- monoclinic Fe9Al15O32 (C2): r²SCAN+U bulk over shear modulus 2.42, longitudinal sound speed 8.56 km/s, transverse sound speed 4.42 km/s, mean sound speed 4.95 km/s, Debye temperature 689 K, minimum lattice thermal conductivity 2.1 W/(m K)
- ZrO2 (P42/nmc), Al on Zr's site: r²SCAN with HSE06 band edges emission width at 300 K (electron capture at charge 0) 0.82 eV
- orthorhombic Nb2Ru3Pt3 (Pmmm): DFT (r2SCAN) states at the Fermi level 0.44 per eV per atom
- KEuP4O12 (P21): hybrid DFT (HSE06) theoretical least direct gap 3.38 eV
- trigonal K2MoF6 (P-3m1): hybrid DFT (HSE06) sizes of the largest moments within atomic spheres (Mo) 1.11 μB
- tetragonal YCu2AlGe (I4mm): DFT (r2SCAN) interband ε2 (0.5 eV) 15, interband ε2 (0.75 eV) 15, interband ε2 (1 eV) 26, interband ε2 (1.25 eV) 18, interband ε2 (1.5 eV) 15, interband ε2 (2 eV) 13
- tetragonal FePt (I4_1/amd): DFT (r2SCAN) magnetisation 1.50 T, spin polarisation at Fermi level -63 % [experiment: FePt (tetragonal, P4/mmm): saturation magnetisation 1.45 T]
- tetragonal NaFeBr4 (P-42c): r²SCAN+U+rVV10 energy of formation -1.0 eV per atom
- La2Fe2Ge2C (C2/m): DFT (r2SCAN) resistivity times mean free path along worst axis 188 ×10⁻¹⁶ Ω m²
- Mo5Pt4 (I4/mmm): DFT (r2SCAN) electrons per atom (filled shells, Mo 4d) 5.2, band centre from the Fermi level (filled shells, Mo 4d) -2.69 eV, electrons per atom (filled shells, Pt 5d) 8.8, band centre from the Fermi level (filled shells, Pt 5d) -4.08 eV
- Ag3SbSe2S2 (C2), Er on Ag's site, site 2a at 0 0 0, in the growth that favours it most: r²SCAN+rVV10 with HSE06 band edges (remark: further charges may be stable) formation energy with Fermi level in mid gap 2.07 eV
- rhombohedral Y3ThRu4 (R-3m): DFT (r2SCAN) nearest neighbours (Th–Ru) 2.86 Å, nearest neighbours (Y–Ru) 2.92 Å
- Lu3Bi3Al2N (Fmm2): DFT-PBEsol lowest optical phonon at the zone centre (negative if imaginary) -91.37 cm⁻¹
- monoclinic BaVSe3 (P2_1/m): r²SCAN+rVV10 net moment 0.2 μB per atom
- tetragonal Nb2MoSe (P4/nmm), spin-orbit: if heavy: DFT (r2SCAN) logarithmic mean energy of the phonons that couple in r2SCAN, with any correction for spin-orbit coupling 17.2 meV, London penetration depth without defects in r2SCAN, with any correction for spin-orbit coupling 73 nm, coherence length without defects in r2SCAN, with any correction for spin-orbit coupling 28 nm, spread of the superconducting gap over the Fermi surface in r2SCAN, with any correction for spin-orbit coupling 54 %, product of λ and the phonons' mean square energy in r2SCAN, with any correction for spin-orbit coupling 336 meV²
- monoclinic K4(CO3)2·3H2O (C2/c): r²SCAN+rVV10 shifted to the HSE06 gap refractive index at long wavelengths 1.52, electronic permittivity 2.32, refractive index at 589 nm 1.53, birefringence at long wavelengths 0.032, birefringence at 589 nm 0.034, Abbe number 74 [experiment: refractive index 1.474 (at 589 nm, least principal value)]
- monoclinic MnPd6In3 (P2_1/m): DFT (r2SCAN) electrons per atom (filled shells, Mn 3d) 5.4, band centre from the Fermi level (filled shells, Mn 3d) -3.47 eV, electrons per atom (filled shells, Pd 4d) 9.4, band centre from the Fermi level (filled shells, Pd 4d) -3.05 eV, electrons per atom (filled shells, In 5s) 1.1, band centre from the Fermi level (filled shells, In 5s) -6.50 eV
- LaCuZnIn (F-43m): DFT (r2SCAN) states at the Fermi level per eV per atom of its element (La 5d) 0.53, states at the Fermi level per eV per atom of its element (La 4f) 0.15, states at the Fermi level per eV per atom of its element (Cu 3d) 0.064, states at the Fermi level per eV per atom of its element (Zn 3d) 0.007, states at the Fermi level per eV per atom of its element (In 5s) 0.077, states at the Fermi level per eV per atom of its element (In 5p) 0.33
- Pb3ZrTi2O9 (P4mm): DFT-PBEsol (remark: doubtful: it relaxed to a cell whose proportions differ from the given one's by over 8%) bulk modulus 103 GPa
- MgV4O8 (Cm): r²SCAN+U other spins edge below the valence band top 2.53 eV, other spins edge above the conduction band bottom 1.34 eV
- CaPd6Si4 (P-6m2): DFT (r2SCAN) bulk modulus 161 GPa
- triclinic VO(S2O7)(SO4) (P-1): r²SCAN+rVV10 energy above hull 50 meV/atom, cohesive energy 4.44 eV/atom, density 2.80 g/cm³
- ScZrTi2N4 (P2/m): DFT (r2SCAN) mean Bader basin volume (Sc) 8.5 Å³, mean Bader basin volume (Zr) 10.8 Å³, mean Bader basin volume (Ti) 8.0 Å³, mean Bader basin volume (N) 12.2 Å³
- orthorhombic CsNpBr4 (Cmcm): r²SCAN+rVV10 energy above hull 83 meV/atom, cohesive energy 3.87 eV/atom, density 4.77 g/cm³, formation energy with spin-orbit coupling -1.856 eV/atom
- a-Si38.6Y2O17.8N41.6: DFT (r2SCAN) (remark: a learned potential made the glass) static dielectric constant 8.229
- orthorhombic CaNi2Al3 (Cmcm): DFT (r2SCAN) electrons per atom (filled shells, Ni 3d) 8.9, band centre from the Fermi level (filled shells, Ni 3d) -2.24 eV, electrons per atom (filled shells, Al 3p) 2.5, band centre from the Fermi level (filled shells, Al 3p) -3.17 eV
- tetragonal VRuFe2 (P4/mmm): DFT-PBEsol orbital moment of the most magnetic element 0.039 μB
- monoclinic BaPdAuBi2 (P2_1/m): r²SCAN+rVV10 unscreened plasma energy of free electrons 3.64 eV, least unscreened plasma energy over polarisations 2.67 eV, lowest plasmon 10.79 eV, sunlight absorbed by an opaque piece 45 %, daylight through a 10 nm film 31 %, width of hyperbolic range 0.00 eV
- tetragonal Ba3Ti2O7 (I4/mmm): r²SCAN+U+rVV10 density 6.07 g/cm³, energy above competing phases -2 meV/atom
- orthorhombic V2Co3Rh3 (Pmmm): r²SCAN + SOC spin magnetisation 0.40 T
- monoclinic Y2Ru2Ge (C2/c): DFT (r2SCAN) interband ε2 (0.5 eV) 43, interband ε2 (0.75 eV) 41, interband ε2 (1 eV) 37, interband ε2 (1.25 eV) 30, interband ε2 (1.5 eV) 28, interband ε2 (2 eV) 24
- hexagonal LaGaBi2 (P6/mmm): r²SCAN+rVV10 states at the Fermi level 0.26 per eV per atom